| Formula | Symmetry | Case | Method | Result |
|---|---|---|---|---|
| Ti5Nb | P-62m | - | DFT-HSE06 | density of states within about 0.2 eV of the Fermi energy 0.955 states/eV per atom |
| ZrRuRh2B | P4/mmm | - | OFR2 | density of states within about 0.2 eV of the Fermi energy 0.591 states/eV per atom |
| Pd7In | I4/mmm, No. 139 | +2% uniaxial strain parallel to [100] | v2-sregTM | density of states within about 0.2 eV of the Fermi energy 1.226 states/eV per atom |
| Pt5AlSn | P4/mmm, No. 123 | - | DFT-r2SCAN | density of states within about 0.2 eV of the Fermi energy 0.428 states/eV per atom |
| Ti2AuC MAX phase | - | - | DFT-HSE06 | density of states within about 0.2 eV of the Fermi energy 0.563 states/eV per atom |
| blue gold (AuIn2) | - | +1.5% [110] uniaxial strain, lateral dimensions fixed | optB88-vdW | density of states within about 0.2 eV of the Fermi energy 0.356 states/eV per atom; mean Fermi speed 11.80 10⁵ m/s; strain energy 1.472 meV per atom; σ_uniaxial (tensile > 0) 1.166 GPa |
| Co5Ni | Cmmm, No. 65 | +1.6% [100] uniaxial strain, lateral dimensions fixed | DFT-r2SCAN | density of states within about 0.2 eV of the Fermi energy 0.841 states/eV per atom; spin polarisation in the vicinity of the Fermi level -69.50 %; largest local magnetic moment (spin contribution) 1.989 Bohr magnetons; strain energy 2.420 meV per atom; σ_uniaxial (tensile > 0) 4.425 GPa |
| Ta2TiNb3 | R-3m, No. 166 | - | DFT (LDA) | density of states within about 0.2 eV of the Fermi energy 1.105 states/eV per atom |